Calculated properties

compound; symmetry; case; theory; minimum frequency of the Γ-point optical and cell-doubling zone-boundary phonons (r2SCAN) [1/cm]
YInS3 (yttrium indium sulfide); Pnma; element: In; DFT-r2SCAN; 33